EV93 run on C7Sn (space group P-43m, no. 215) finished: computed band gap = 1.58 eV